Ca6MnO8 in Fm-3m, No. 225
functional: r²SCAN+U
heat capacity C_v at 50 K: 22 J/(mol K)
heat capacity C_v at 100 K: 104 J/(mol K)
heat capacity C_v at 200 K: 242 J/(mol K)
heat capacity C_v at 298 K: 302 J/(mol K)
heat capacity C_v at 600 K: 354 J/(mol K)
heat capacity C_v at 1000 K: 366 J/(mol K)

La4RhO7 in C2/m, No. 12
functional: r²SCAN
heat capacity C_v at 50 K: 55 J/(mol K)
heat capacity C_v at 100 K: 130 J/(mol K)
heat capacity C_v at 200 K: 218 J/(mol K)
heat capacity C_v at 298 K: 256 J/(mol K)
heat capacity C_v at 600 K: 287 J/(mol K)
heat capacity C_v at 1000 K: 295 J/(mol K)

C8H16N2O8S2 in P-1, No. 2
functional: r²SCAN+rVV10
heat capacity C_v at 50 K: 79 J/(mol K)
heat capacity C_v at 100 K: 173 J/(mol K)
heat capacity C_v at 200 K: 277 J/(mol K)
heat capacity C_v at 298 K: 360 J/(mol K)
heat capacity C_v at 600 K: 562 J/(mol K)
heat capacity C_v at 1000 K: 702 J/(mol K)

Ca5In2Sb6 in Pbam, No. 55
functional: r²SCAN+rVV10
heat capacity C_v at 50 K: 140 J/(mol K)
heat capacity C_v at 100 K: 247 J/(mol K)
heat capacity C_v at 200 K: 302 J/(mol K)
heat capacity C_v at 298 K: 313 J/(mol K)
heat capacity C_v at 600 K: 321 J/(mol K)
heat capacity C_v at 1000 K: 324 J/(mol K)

SrMgGe in P4/nmm
functional: r²SCAN
heat capacity C_v at 50 K: 25.2 J/(mol K)
heat capacity C_v at 100 K: 51.0 J/(mol K)
heat capacity C_v at 200 K: 66.9 J/(mol K)
heat capacity C_v at 298 K: 71.1 J/(mol K)
heat capacity C_v at 600 K: 73.8 J/(mol K)
heat capacity C_v at 1000 K: 74.4 J/(mol K)

ZnSnSbAs in I212121, No. 24
functional: r²SCAN+rVV10
heat capacity C_v at 50 K: 37.6 J/(mol K)
heat capacity C_v at 100 K: 69.6 J/(mol K)
heat capacity C_v at 200 K: 90.0 J/(mol K)
heat capacity C_v at 298 K: 95.2 J/(mol K)
heat capacity C_v at 600 K: 98.8 J/(mol K)
heat capacity C_v at 1000 K: 99.2 J/(mol K)

MnGeO in Imm2
functional: r²SCAN
heat capacity C_v at 50 K: 18.9 J/(mol K)
heat capacity C_v at 100 K: 40.5 J/(mol K)
heat capacity C_v at 200 K: 60.6 J/(mol K)
heat capacity C_v at 298 K: 67.5 J/(mol K)
heat capacity C_v at 600 K: 72.9 J/(mol K)
heat capacity C_v at 1000 K: 74.1 J/(mol K)

delafossite CoPdO2 in R-3m, No. 166
functional: r²SCAN+U
heat capacity C_v at 50 K: 7.6 J/(mol K)
heat capacity C_v at 100 K: 24.0 J/(mol K)
heat capacity C_v at 200 K: 51.2 J/(mol K)
heat capacity C_v at 298 K: 69.2 J/(mol K)
heat capacity C_v at 600 K: 90.0 J/(mol K)
heat capacity C_v at 1000 K: 96.0 J/(mol K)

NiPtF6 in R-3, No. 148
functional: r²SCAN+U
heat capacity C_v at 50 K: 28.0 J/(mol K)
heat capacity C_v at 100 K: 73.6 J/(mol K)
heat capacity C_v at 200 K: 132.8 J/(mol K)
heat capacity C_v at 298 K: 160.8 J/(mol K)
heat capacity C_v at 600 K: 188.0 J/(mol K)
heat capacity C_v at 1000 K: 195.2 J/(mol K)

BaPdF4 in I4/mcm, No. 140
functional: r²SCAN
heat capacity C_v at 50 K: 39.6 J/(mol K)
heat capacity C_v at 100 K: 78.0 J/(mol K)
heat capacity C_v at 200 K: 116.4 J/(mol K)
heat capacity C_v at 298 K: 131.4 J/(mol K)
heat capacity C_v at 600 K: 144.6 J/(mol K)
heat capacity C_v at 1000 K: 147.6 J/(mol K)

BaGa2Se2S2 in Cccm, No. 66
functional: r²SCAN+rVV10
heat capacity C_v at 50 K: 58.1 J/(mol K)
heat capacity C_v at 100 K: 108.5 J/(mol K)
heat capacity C_v at 200 K: 149.8 J/(mol K)
heat capacity C_v at 298 K: 162.4 J/(mol K)
heat capacity C_v at 600 K: 171.5 J/(mol K)
heat capacity C_v at 1000 K: 173.6 J/(mol K)

ScAgGe in P-62m, No. 189
functional: r²SCAN
heat capacity C_v at 50 K: 22.5 J/(mol K)
heat capacity C_v at 100 K: 49.8 J/(mol K)
heat capacity C_v at 200 K: 66.9 J/(mol K)
heat capacity C_v at 298 K: 71.1 J/(mol K)
heat capacity C_v at 600 K: 73.8 J/(mol K)
heat capacity C_v at 1000 K: 74.4 J/(mol K)

MgMnIn4Se8 in R3m, No. 160
functional: r²SCAN+rVV10
heat capacity C_v at 50 K: 133 J/(mol K)
heat capacity C_v at 100 K: 249 J/(mol K)
heat capacity C_v at 200 K: 318 J/(mol K)
heat capacity C_v at 298 K: 335 J/(mol K)
heat capacity C_v at 600 K: 346 J/(mol K)
heat capacity C_v at 1000 K: 347 J/(mol K)

BaO2 in C2/c
functional: r²SCAN
heat capacity C_v at 50 K: 19.8 J/(mol K)
heat capacity C_v at 100 K: 42.0 J/(mol K)
heat capacity C_v at 200 K: 58.5 J/(mol K)
heat capacity C_v at 298 K: 64.2 J/(mol K)
heat capacity C_v at 600 K: 71.1 J/(mol K)
heat capacity C_v at 1000 K: 73.2 J/(mol K)
expt.: BaO2 (I4/mmm): heat capacity 67.3 J/(mol K) (298.15 K)

BaTi2O5 in Pnma, No. 62
functional: r²SCAN
heat capacity C_v at 50 K: 24.8 J/(mol K)
heat capacity C_v at 100 K: 64.8 J/(mol K)
heat capacity C_v at 200 K: 122.4 J/(mol K)
heat capacity C_v at 298 K: 152.0 J/(mol K)
heat capacity C_v at 600 K: 184.0 J/(mol K)
heat capacity C_v at 1000 K: 193.6 J/(mol K)

K2TeS3 in P21/c, No. 14
functional: r²SCAN+rVV10
heat capacity C_v at 50 K: 56.4 J/(mol K)
heat capacity C_v at 100 K: 99.6 J/(mol K)
heat capacity C_v at 200 K: 130.8 J/(mol K)
heat capacity C_v at 298 K: 140.4 J/(mol K)
heat capacity C_v at 600 K: 147.0 J/(mol K)
heat capacity C_v at 1000 K: 148.8 J/(mol K)